Simulation summary

formula  space group  case  theory  remark  result
amorphous Si36La32Sc22Ta10 oxide  -  -  a learned potential  -  density ρ 4.739 g/cm³; number density 71.455 atoms/nm³; average cation CN 5.701
Zr2NiPt  Amm2  -  DFT (r2SCAN)  -  ρλ along the worst axis 22.3 ×10⁻¹⁶ Ω m²
Ca3WO6  R-3  W_{i} center  r2SCAN with HSE06 band edges  further charges may be stable  no. of unpaired electrons for defect charge +6 0.00; no. of unpaired electrons for defect charge +5 1; no. of unpaired electrons for defect charge +3 1; no. of unpaired electrons for defect charge +2 2; no. of unpaired electrons for defect charge +1 1
Zn2GeAs4  Pnma  at 300 K  DFT (r2SCAN)  -  lattice thermal conductivity along the a axis within a single 100 nm grain 2.1 W/(m·K); lattice thermal conductivity along the b axis within a single 100 nm grain 3.0 W/(m·K); c-axis lattice thermal conductivity of a single 100 nm grain 2.6 W/(m·K)
TiGe3Se6  R3  -  r2SCAN+rVV10  -  computed direct band gap 0.77 eV
K3TiCl6  P2_1/c  -  r2SCAN+U+rVV10  -  total magnetic moment per atom 0.10 Bohr magnetons per atom
Pr7C3I10  P-1  -  r2SCAN+rVV10  -  nearest-neighbour C–C distance 1.39 Å; minimum Pr–C interatomic distance 2.32 Å; minimum Pr–I interatomic distance 3.13 Å
PtRh2Te6  P-31m  -  r2SCAN+rVV10  -  volume-normalised absorption cross-section of a small spherical particle in water over 400–700 nm 14 μm²/μm³; volume-normalised absorption cross-section of a small spherical particle in water over 700–1350 nm 5.0 μm²/μm³
Mg4CuIn(31-1) surface  C2/c  -  DFT (r2SCAN)  -  E_surf 0.75 J m⁻²
cubic antiperovskite Mg3AsN  -  -  DD-r2SCANH with spin-orbit coupling  -  computed energy band gap 2.55 eV
Ba6Nb5S17  P1  -  r2SCAN+rVV10  -  minimum Nb–S interatomic distance 2.28 Å; minimum Ba–S interatomic distance 3.24 Å
CdGa2I2Br2  C2/m  -  r2SCAN+rVV10  -  V_zz at the Cd nucleus 1.56 ×10²¹ V/m²; EFG asymmetry parameter η at the Cd site 0.22; V_zz at the Ga nucleus -2.04 ×10²¹ V/m²; EFG asymmetry parameter η at the Ga site 0.17; magnitude of C_Q(Ga) 8.44 MHz; Ga NQR frequency ν_NQR (highest line) 4.24 MHz